Calculated properties

MgCu2-type SrAl$_2$ (Fd$\bar{3}$m) by DFT (PBEsol) → lowest optical phonon at the zone centre (negative if imaginary) 131.3 cm⁻¹, mean linear thermal expansion coefficient at 300 K 17.59 10⁻⁶/K, mean Grüneisen parameter at 300 K 1.579, heat capacity at constant pressure at 300 K 73.50 J/(mol K), entropy at 298.15 K 98.31 J/(mol K)
hexagonal VAs (vanadium monoarsenide) (P6$_3$/mmc) by DFT (PBEsol) → lowest optical phonon at the zone centre (negative if imaginary) 189.4 cm⁻¹, mean linear thermal expansion coefficient at 300 K 9.258 10⁻⁶/K, thermal expansion coefficient across the c axis at 300 K 12.43 10⁻⁶/K, thermal expansion coefficient along the c axis at 300 K 2.924 10⁻⁶/K, mean Grüneisen parameter at 300 K 1.592, heat capacity at constant pressure at 300 K 46.72 J/(mol K)
PtS (P42/mmc), at 2.5 GPa by DFT (PBEsol) → lowest optical phonon at the zone centre (negative if imaginary) 108.2 cm⁻¹, mean linear thermal expansion coefficient at 300 K 2.750 10⁻⁶/K, thermal expansion coefficient along the c axis at 300 K 5.314 10⁻⁶/K, mean Grüneisen parameter at 300 K 0.617, heat capacity at constant pressure at 300 K 42.88 J/(mol K), entropy at 298.15 K 55.62 J/(mol K); vs experiment: PtS (cooperite (B17), P42/mmc) at ambient pressure: heat capacity 43.4 J/(mol K) (298 K); PtS (cooperite, P42/mmc) at ambient pressure: standard entropy 55.1 J/(mol K) (298.15 K)
cubic Ca-Pb compound CaPb$_3$ (Pm$\bar{3}$m) by PET-OMAD-S (machine-learned potential) → lowest optical phonon at the zone centre (negative if imaginary) 42.00 cm⁻¹, mean linear thermal expansion coefficient at 300 K 23.92 10⁻⁶/K, mean Grüneisen parameter at 300 K 2.050, heat capacity at constant pressure at 300 K 102.80 J/(mol K), entropy at 298.15 K 211.88 J/(mol K)